{"compound": "CsAc2(IO6)(O2)", "space_group": "P2/m", "method": "r²SCAN", "heat of formation [eV per atom]": -2.00}